Calculated properties

compound; symmetry; method; result
W₃HfS₈; P-6m2, #187; PBE+D3(BJ); "cell volume (Z = 1) 219.3 Å³; volume per atom 18.27 Å³"
NaCl-type LaP; -; PET-MAD-S 1.6 (machine-learned potential); "volume of the unit cell 218.8 Å³; number of formula units Z 4; volume per atom 27.35 Å³"
In2PN; P-4m2; GGA-PBE; cell volume (4 atoms) 83.35 Å³
SrGdFe₂O₅; Pmc2₁, #26; PBE+U; "conventional cell volume (18 atoms) 242.1 Å³; volume per atom 13.45 Å³"
Li₂SrGeSe₂S₂; Fmm2, #42; PET-OMAD-S (machine-learned potential); volume of the conventional unit cell (32 atoms) 697.2 Å³
Ba₃Lu₂Se₆; I4/mmm, #139; GGA-PBEsol; "cell volume 700.8 Å³; number of atoms in the cell 22"
BaAs3; P21/c; r²SCAN; volume of the unit cell (16 atoms) 467.5 Å³
PbHfMoO₆; F-43m, #216; PET-MAD-S 1.6 (machine-learned potential); unit cell volume (Z = 4) 503.6 Å³
AgPtTe4; C2/m; r2SCAN+rVV10; "volume of the unit cell 307.7 Å³; number of atoms in the cell 12"
YScAu; I4mm; GGA-PBEsol; "cell volume V 139.4 Å³; number of atoms in the cell 6"
Ga₃PAs₂; P3m1, #156; LDA; unit cell volume (Z = 2) 256.1 Å³
Ti₃WGe₄Sb₄; P4/nmm, #129; r²SCAN; cell volume (Z = 2) 446.6 Å³